Calculated properties

K₂PbZnO₄ (#13) (element: O) was studied in r2SCAN, where its energy of a vacancy of O in a face equals 1.44 eV.
Zr₂PtGa₂ (#12) was studied in r2SCAN, where its states at the Fermi level per eV per atom of its element (Zr 4d) equals 1.32, its states at the Fermi level per eV per atom of its element (Pt 5d) equals 0.40, its states at the Fermi level per eV per atom of its element (Ga 4s) equals 0.020 and its states at the Fermi level per eV per atom of its element (Ga 4p) equals 0.28.
Within r2SCAN, Ca₃Co₄Ga₂ (#12) is found to have a mean Bader basin volume (Ca) of 14.9 Å³, a mean Bader basin volume (Co) of 20.4 Å³ and a mean Bader basin volume (Ga) of 21.9 Å³.
Within r2SCAN, BaAgIn2Ge (Imm2) is found to have a states at the Fermi level per eV per atom of its element (Ba 5d) of 0.32, a states at the Fermi level per eV per atom of its element (Ag 4d) of 0.046, a states at the Fermi level per eV per atom of its element (In 5s) of 0.042, a states at the Fermi level per eV per atom of its element (In 5p) of 0.24, a states at the Fermi level per eV per atom of its element (Ge 4s) of 0.027 and a states at the Fermi level per eV per atom of its element (Ge 4p) of 0.23.
Within r2SCAN+rVV10, a neutral v_{Te} center in TeSe₂ (#5) (Te-rich conditions) (remark: ends as Se on Te's site beside a vacancy of Se) is found to have a change of net moment of 0.0 μB.
Sr2ClF3 (P-3m1) was studied in r2SCAN, where its formation energy equals -3.86 eV per atom.
Within r2SCAN, La₂Ta₃O₈S₂ (#58) (at T = 600 K) is found to have a median free path (heat carriers) of 22 nm, a median speed (heat carriers) of 2.6 km/s and a median lifetime (heat carriers) of 7.5 ps.
BaPdZnGa (#160) was studied in r2SCAN, where its bulk modulus equals 54 GPa.